| Compound | Symmetry | Functional | Result |
|---|---|---|---|
| orthorhombic Cd₃ZnSTe₃ | Amm2 | HSE06 | cell volume V 498.0 Å³; number of formula units Z 2 |
| cubic YPb₃ | Pm-3m | SCAN | cell volume V (4 atoms) 112.2 Å³ |
| BaCoGe | P4/nmm | PBEsol | cell volume V 154.8 Å³; number of atoms in the cell 6; volume per atom 25.80 Å³ |
| hexagonal TcO₃ | P6/mmm | r2SCAN | cell volume V (12 atoms) 171.0 Å³ |
| orthorhombic InB₂N₃ | Fmm2 | rev-vdW-DF2 | cell volume V 263.3 Å³; number of atoms in the cell 24 |
| chalcopyrite MgSiAs₂ | I-42d | PBE | cell volume V (Z = 4) 385.3 Å³ |
| CdBi2 | Pnnm | r²SCAN+rVV10 | cell volume V (6 atoms) 182.9 Å³ |
| monoclinic CsCrUO₆(OH)·H₂O | P2₁/c | r2SCAN | cell volume V 857.9 Å³; number of formula units Z 4 |
| monoclinic Cd₃TeS₂ | C2 | PBEsol | cell volume V 580.5 Å³; number of formula units Z 4 |
| monoclinic PtSi | C2/m | vdW-DF-cx | cell volume V 130.6 Å³; number of atoms in the cell 8 |
| tetragonal Hf₃Ti₅N₈ | P4/mmm | SevenNet-l3i5 (machine-learned potential) | cell volume V 168.0 Å³; number of formula units Z 1; volume per atom 10.50 Å³ |
| SmScO3 | Pnma | r²SCAN+rVV10 | cell volume V 251.8 Å³; number of formula units Z 4; volume per atom 12.59 Å³ |
| monoclinic Na₄Ni₃MnO₈ | C2/m | r²SCAN+U | cell volume V (32 atoms) 318.4 Å³ |
| Ga2AlAs3 | F222 | r2SCAN | cell volume V 446.6 Å³; number of formula units Z 4; volume per atom 18.61 Å³ |
| Be2Cd3S4Te | I-4m2 | r2SCAN | cell volume V 443.2 Å³; number of atoms in the cell 20; volume per atom 22.16 Å³ |
| tetragonal ordered Hf₀.₇₅Zr₀.₂₅O₂ | P-4m2 | r2SCAN | cell volume V 132.2 Å³; number of atoms in the cell 12 |
| LiLaSnP2 | P21/m | r2SCAN | cell volume V (10 atoms) 257.2 Å³ |
| tetragonal TaW₆Cu | P4/mmm | EAM (force field) | cell volume V (Z = 1) 126.8 Å³ |
| monoclinic Zr₂TaS₆ | C2/m | r²SCAN+rVV10 | cell volume V (18 atoms) 388.3 Å³ |
| Al3VO6 | Cm | PBEsol | cell volume V (20 atoms) 183.5 Å³; volume per atom 9.176 Å³ |
| monoclinic InSbSe₂ | C2/c | MACE-MPA-0 (machine-learned potential) | cell volume V (Z = 4) 457.1 Å³ |
| Y2Si2O7 | Fd-3m | PET-MAD-S 1.6 (machine-learned potential) | cell volume V (88 atoms) 890.4 Å³ |
| cubic NbF₃ | Pm-3m | PBE | cell volume V 71.92 Å³; number of atoms in the cell 4 |
| Y3Sc2InN6 | Cmmm | SG4 | cell volume V (24 atoms) 313.5 Å³ |